Computed values

PbCdSnTe₃ [#156], (0001) plane strained biaxially by +3.6%, remaining dimensions unchanged
functional: vdW-DF3-opt2
energy relative to the unstrained cell: 20.39 meV/atom
mean in-plane stress, positive in tension: 3.019 GPa

RbYO₂ [#166]
functional: HSE
theoretical band gap: 5.2 eV

C₂H₃AgN₄ [#15], electrons as charge carriers
functional: r2SCAN+SOC
Seebeck coefficient at 300 K (doping 1e+18 per cm³): -565 μV/K
Seebeck coefficient at 300 K (doping 1e+19 per cm³): -368 μV/K
Seebeck coefficient at 300 K (doping 1e+20 per cm³): -181 μV/K
Seebeck coefficient at 300 K (doping 1e+21 per cm³): -50 μV/K

K2ReI6 [P21/c]
functional: r2SCAN+rVV10
energy above hull: 0.0 meV/atom
cohesive energy: 2.86 eV/atom
density: 4.94 g/cm³
formation energy with spin-orbit coupling: -0.776 eV/atom

ZrC₅H₅Br₃ [#2], positive charge carriers (holes)
functional: r2SCAN+SOC
highest power factor over relaxation time (300 K): 5.0 ×10¹⁰ W/(m K² s)
highest power factor over relaxation time (600 K): 6.8 ×10¹⁰ W/(m K² s)
highest power factor over relaxation time (900 K): 6.7 ×10¹⁰ W/(m K² s)

(001)-oriented Ca₂Zn₃Si surface [#69], outermost layer 2 Ca, subsurface 2 Zn and, on the other side, outermost layer 2 Zn, subsurface ZnSi
functional: r²SCAN
mean surface energy: 1.19 J/m²
mean tensile surface stress averaged over directions: 0.3 N/m

a-(HfO₂)₀.₇₆₅(Sc₂O₃)₀.₁₄₈(Al₂O₃)₀.₀₈₆
functional: r2SCAN+rVV10
remark: a learned potential made the glass
density: 7.533 g/cm³
Young's modulus: 143.921 GPa
mean coordination of the cations: 6.033
mean bond length: 2.075 Å
formation energy: -3.677 eV/atom

TlCuUS4 [P21/m]
functional: r²SCAN
nearest neighbours (Cu–S): 2.25 Å
nearest neighbours (U–S): 2.58 Å
nearest neighbours (Tl–S): 3.08 Å

Co4Ge3Sb6Te3 [R-3], temperature: 300
functional: r²SCAN
lattice thermal conductivity along c at 300 K by the Boltzmann equation in r2SCAN: 5.15 W/(m K)
lab value: CoSb1.5Ge0.75Te0.75 (alloy, skutterudite): thermal conductivity 3.82 W/(m K) (298 K, lattice part)

Hf₂VPt [#225]
functional: r²SCAN
density of states within about 0.2 eV of the Fermi level: 0.944 states/eV per atom
mean Fermi velocity: 2.937 10⁵ m/s
spin polarisation near the Fermi level: -28.54 %
largest spin moment on one atom: 1.795 μB
Drude plasma energy (mean over directions): 3.848 eV
resistivity times mean free path, ρλ (mean over directions): 11.37 10⁻¹⁶ Ω m²

Cu₂ZnI₄ [#121]
functional: r2SCAN+D3(BJ)
static dielectric constant: 7

(010)-oriented La₂Fe₂S₅ surface [#36], outermost layer FeS₂, subsurface S
functional: r²SCAN
moment within spheres of topmost atoms (Fe): 3.37 μB

PmTmCl₃ [#12]
functional: r2SCAN+rVV10
volume: 26 Å³ per atom

SrCa2Ge4 [Immm]
functional: r²SCAN
remark: metallic, and in good metals electrons carry most of the heat
bulk over shear modulus: 1.50
longitudinal sound speed: 4.58 km/s
transverse sound speed: 2.72 km/s
mean sound speed: 3.01 km/s
Debye temperature: 307 K
minimum lattice thermal conductivity: 0.65 W/(m K)

Be3TaN3 [P63/mmc]
functional: HSE
theoretical band gap: 2.1 eV

CuGeS₃ [#11]
functional: r2SCAN+rVV10
highest phonon frequency: 450 cm-1
mean phonon frequency: 219 cm-1
Debye temperature of the mean phonon frequency: 421 K
widest phonon gap: 20 cm-1
zero point energy: 40.8 meV/atom
isochoric specific heat at 298 K: 0.479 J/(g K)

CaBiBS₄ [#2], neutral sulfur vacancy (V_S) (site 1 of 3), supercell of 28 atoms
functional: HSE06+D3(BJ)
theoretical widest gap near the Fermi level: 2.212 eV
theoretical gap between filled and empty levels: 2.212 eV

TiCr₅ [#12], (010) plane strained biaxially by -2.4%, remaining dimensions unchanged
functional: MACE-MPA-0 (machine-learned potential)
remark: without LO-TO splitting
highest zone-center phonon frequency: 322 cm⁻¹

V₃W(PO₄)₆ [#1]
functional: r2SCAN+U and HSE06
static dielectric constant: 14

FrBrCl [I4/mmm]
functional: r2SCAN+rVV10
energy above hull: 23 meV/atom
density: 4.50 g/cm³
formation energy with spin-orbit coupling: -1.524 eV/atom

AgNO₂ [#44]
functional: HSE
electronic permittivity: 3.50
refractive index: 1.87
birefringence: 0.382
reflectance below the gap: 0.092
electronic polarisability: 5.56 Å³ per formula unit

MnNi₂Al₅ [#139]
functional: r²SCAN
reflectance (450 nm): 55 %
reflectance (550 nm): 57 %
reflectance (633 nm): 58 %
reflectance (650 nm): 59 %

Er2WO6 [P2/c]
functional: r2SCAN shifted to the HSE06 gap
refractive index at 589 nm (along b): 2.12
refractive index at 589 nm (at 45° from a): 2.13
refractive index at 589 nm (at 30° from c): 2.23

(0001)-oriented NiMnCr₂O₆ surface [#146]
functional: r2SCAN+U
remark: may be polar
surface energy: 1.5 J/m²

Pd₂PtSn [#123], (001)-plane biaxial strain: -4.5%
functional: r²SCAN
lowest optical phonon at the zone centre (negative if imaginary): 76.20 cm⁻¹

GaP [#8]
functional: HSE
theoretical band gap: 1.6 eV
lab value: GaP (cubic, F-43m): band gap 2.26 eV (300 K)

K₃CdCr₂Cl₉ [#164]
functional: HSE
sizes of the largest moments within atomic spheres (Cr): 3.49 μB

CdCN₂ [#166], uniaxial [112̄0] strain of +1.5%
functional: r²SCAN
lowest optical phonon at the zone centre (negative if imaginary): 187.8 cm⁻¹
mean electronic relative permittivity: 4.137
long-wavelength refractive index (mean over directions): 2.034

CoSn(BO₃)₂ [#148]
functional: r2SCAN+U
elastic constant (C11): 354 GPa
elastic constant (C12): 133 GPa
elastic constant (C13): 101 GPa
elastic constant (C33): 208 GPa
elastic constant (C44): 66.6 GPa
elastic constant (C14): 19.6 GPa

Y₄SeS₂ [#166]
functional: r2SCAN+rVV10
formation energy: -2.0 eV per atom

tetragonal AgAlS₂(101) covered by hexagonal Nb₃S₄(101̄0)
functional: r2SCAN+rVV10
shortest distance across: 2.45 Å
interface dipole: -0.97 eV

La₂InSn₈ [#123]
functional: r²SCAN
electrons per atom (filled shells, La 5d): 2.4
band centre from the Fermi level (filled shells, La 5d): -2.64 eV
electrons per atom (filled shells, La 4f): 0.2
band centre from the Fermi level (filled shells, La 4f): -1.30 eV
electrons per atom (filled shells, In 5s): 1.4
band centre from the Fermi level (filled shells, In 5s): -4.44 eV